First-principles data

Task: estimate the r2SCAN+rVV10 result for Cs2K3TlI6 (cesium potassium thallium iodide) (space group C2/m).
Answer: mean Bader basin volume (Cs) 40.7 Å³, mean Bader basin volume (K) 23.4 Å³, mean Bader basin volume (Tl) 36.7 Å³ and mean Bader basin volume (I) 61.5 Å³

Q: What does DFT-r2SCAN give for Co2ZnSi (cobalt zinc silicide) (space group Fm-3m)?
A: The states at the Fermi level per eV per atom of its element (Co 3d) is 0.43, the states at the Fermi level per eV per atom of its element (Zn 3d) is 0.014 and the states at the Fermi level per eV per atom of its element (Si 3p) is 0.16.

Q: What does DFT-r2SCAN give for BeSi3H6 (space group P-1)?
A: The density is 1.05 g/cm³, the energy above competing phases is 43 meV/atom and the cohesive energy is 3.17 eV/atom.

Q: What does r2SCAN+rVV10 give for a (11-22)-oriented surface of bismuth diselenide (BiSe2) (space group P-3m1)?
A: The surface energy is 0.21 J/m2.

Task: estimate the DFT-r2SCAN result for a (111)-oriented surface of La2Rh5B4 (lanthanum rhodium boride) (space group Fmmm) (La-terminated, with B beneath).
Answer: work function 2.69 eV

Task: estimate the DFT-r2SCAN result for α-tellurium(IV) oxide (space group P41212) (ε_biax = -2% in the (110) plane).
Answer: strain normal to the (110) plane 0.146 %

Task: estimate the HSE06+SOC result for conduction electrons in mercury(II) amidochloride (Hg(NH2)Cl) (space group Pmma).
Answer: Seebeck coefficient at 600 K (doping 1e+18 per cm³) -513 μV/K, Seebeck coefficient at 600 K (doping 1e+19 per cm³) -316 μV/K and Seebeck coefficient at 600 K (doping 1e+20 per cm³) -137 μV/K

Task: estimate the r2SCAN+rVV10 result for chromium disulfide (CrS2) (space group R3m).
Answer: magnetic moment 0.00 μB/atom

Q: What does DFT-HSE06 give for Au_Al in a-Al42.86O42.86N14.29 (site-averaged) (remark: this method failed its lab check in oxides; a learned potential made the glass)?
A: The transition level above valence band (0/-1) is 2.51 eV, the transition level below conduction band (0/-1) is 2.06 eV, the transition level above valence band (-1/-2) is 2.63 eV, the transition level below conduction band (-1/-2) is 1.94 eV, the transition level above valence band (0/-2) is 2.57 eV and the transition level below conduction band (0/-2) is 2.00 eV.

Task: estimate the r2SCAN+U result for Cu3ZnCr4O12 (copper zinc chromium oxide) (space group Im-3).
Answer: mean Bader charge (Cu) 1.25 e, mean Bader charge (Zn) 1.39 e, mean Bader charge (Cr) 1.99 e and mean Bader charge (O) -1.09 e

Q: What does r2SCAN+rVV10 give for Na2Mn2VTe6 (sodium manganese vanadium telluride) (space group C2/m)?
A: The plasma frequency is 1.22 eV, the rms Fermi velocity is 1.95 ×10⁵ m/s, the resistivity times mean free path is 71.1 ×10⁻¹⁶ Ω m², the lowest plasma frequency is 0.74 eV, the highest plasma frequency is 1.42 eV and the resistivity times mean free path along best axis is 54.4 ×10⁻¹⁶ Ω m².

Q: What does r2SCAN+rVV10 give for Pd5Bi2Te2 (space group P-6m2)?
A: The magnetic moment is 0.00 μB/atom.

Q: What does DFT-HSE06 give for Cu2MoO4(SeO3) (space group P21/c)?
A: The calculated layer band gap is 3.91 eV.

Q: What does DFT-r2SCAN give for intermetallic LaCu2Zn (space group P63/mmc)?
A: The reflectance (450 nm) is 50 %, the reflectance (550 nm) is 57 %, the reflectance (633 nm) is 67 % and the reflectance (650 nm) is 69 %.

Task: estimate the r2SCAN+U result for Bi6FeTi4O18 (bismuth iron titanium oxide) (space group Fmm2).
Answer: nearest neighbours (Ti–O) 1.77 Å, nearest neighbours (Fe–O) 1.93 Å and nearest neighbours (Bi–O) 2.12 Å

Q: What does DFT-r2SCAN give for AgCu2O4 (silver copper oxide) (space group I41/a)?
A: The colour CIELAB (L*) is 72, the colour CIELAB (a*) is -1, the colour CIELAB (b*) is -12 and the colour CIELAB (C*) is 12.

Q: What does DFT-r2SCAN give for intermetallic Ni2PtCu (space group Cmmm)?
A: The magnetic moment is 0.36 μB/atom.

Q: What does r2SCAN, from the Fermi surface give for intermetallic TaGa (space group P4/mmm)?
A: The mean plasma frequency is 6.41 eV.

Q: What does DFT-r2SCAN give for intermetallic BaMg3La2 (space group P4/mmm) (under uniaxial strain of -4.5% in the [110] direction)?
A: The volume is 33.8 Å³/atom.

Q: What does DFT-HSE06 give for the ordered ScTe0.5Se0.5 (11-20) surface (space group R-3m) (13.8 Å thin film)?
A: The density of states within about 0.2 eV of the Fermi level is 0.423 states/eV per atom.

Q: What does DFT-r2SCAN give for C15 ScAl2?
A: The resistivity at 300 K is 16.0 μΩ cm.

Task: estimate the DFT-r2SCAN result for distorted antiperovskite Ca3AsN.
Answer: band edge's slope at 300 K (valence edge at a fixed lattice) -0.01 meV/K, band edge's zero point shift (valence edge at a fixed lattice) 41 meV and band edge's shift at 300 K (valence edge at a fixed lattice) 33 meV

Q: What does DFT-PBEsol give for the intermetallic NiCu5 (11-20) surface (space group P-3m1) (7.5 Å thin film)?
A: The magnetic moment is 0.05 μB/atom.

Q: What does rVV10 give for HfPbSe3Te (space group P3m1) (ε_biax = +1.6% in the (0001) plane) (remark: without LO-TO splitting)?
A: The highest zone-center phonon is 175 cm-1.

Q: What does DFT-r2SCAN give for C2A (Ca2Al2O5) (space group Ima2)?
A: The bulk modulus is 155 GPa.

Q: What does DFT-r2SCAN give for Sc10Si3Sb3 (space group P-62m)?
A: The interband ε2 (3 eV) is 12 and the interband ε2 (5 eV) is 10.

Q: What does DFT-r2SCAN give for Sc2MgAg2Au2In (space group P-4m2)?
A: The elastic constant (C11) is 162 GPa, the elastic constant (C12) is 47.3 GPa, the elastic constant (C13) is 91.2 GPa, the elastic constant (C33) is 117 GPa, the elastic constant (C44) is 56.9 GPa and the elastic constant (C66) is 14.9 GPa.

Task: estimate the DFT-r2SCAN result for amorphous 53TiO2-27HfO2-20MgO (mol%) (remark: a learned potential made the glass).
Answer: static dielectric constant 21.311

Q: What does PET-OMat-S+D3(BJ) (machine-learned potential) give for AsSBr (space group P63mc)?
A: The elastic constant C44 is 9.75 GPa and the Poisson's ratio (Hill average) is 0.272.

Task: estimate the DFT-r2SCAN result for KTbMo2O8 (space group Pbcn).
Answer: elastic constant (C44) 17.7 GPa, elastic constant (C55) 27.2 GPa and elastic constant (C66) 12.1 GPa

Task: estimate the r2SCAN+rVV10 with HSE06 band edges result for Fe_In in BaIn2Se4 (barium indium selenide) (space group Fddd) (Wyckoff site 32h, x = 0.09, y = 0.3, z = 0.25, growth conditions giving the lowest defect formation energy) (remark: further charges may be stable).
Answer: formation energy with Fermi level at valence band top (charge +2) 0.71 eV, formation energy with Fermi level at valence band top (charge +1) 0.18 eV, formation energy with Fermi level at valence band top (charge 0) 0.36 eV, formation energy with Fermi level at valence band top (charge -1) 2.16 eV and formation energy with Fermi level at valence band top (charge -2) 5.38 eV

Task: estimate the DFT-r2SCAN result for CsBa4Nb5WO20 (space group Pmmm).
Answer: magnetic moment 0.00 μB/atom